DFT results

r2SCAN+rVV10 predicts that the 197Au Mössbauer spectrum of Fr2AuSbCl6 (space group Fm-3m) has a quadrupole splitting ΔEQ of Au of 0.00 mm/s.